According to r2SCAN meta-GGA, the Rb-In-Al-Sn compound Rb2InAlSn4 (P21) has a magnetic moment of 0.00 μB per formula unit.
According to r2SCAN meta-GGA, barium vanadium tungsten oxide (BaV2WO6) (P-62m) has a magnetic moment of 0.00 μB per formula unit.
According to r2SCAN meta-GGA, niobium zinc silicide (Nb2ZnSi) (I4/mcm) has a magnetic moment of 0.00 μB per formula unit.
According to r2SCAN+rVV10, Mg2Be6Te7Se (P-4m2) has a magnetic moment of 0.00 μB per formula unit.
At the r2SCAN meta-GGA level, the Sc-Ni-Al compound ScNiAl2 (Cmcm) shows a magnetic moment of 0.00 μB per formula unit.
According to r2SCAN+rVV10, TiO(CO3) (P-1) has a magnetic moment of 0.00 μB per formula unit.
According to r2SCAN meta-GGA, Zr3O4S2 (Imm2) has a magnetic moment of 0.00 μB per formula unit.
At the r2SCAN+U level, VSbO5 (P212121) shows a magnetic moment of 0.00 μB per formula unit.
According to r2SCAN meta-GGA, Zr2Ir2In (P4/mbm) has a magnetic moment of 0.00 μB per formula unit.
At the HSE06+D3 level, indium selenide (In2Se) (P-3m1) shows a magnetic moment of 0.00 μB per formula unit.
At the r2SCAN meta-GGA level, TaVSn2S6TeSe (P3m1) (remark: another spin order may be lower) shows a magnetic moment of 1.21 μB per formula unit.
According to DFT (PBE), the Ni-Fe compound NiFe (R-3m) has a magnetic moment of 3.23 μB per formula unit.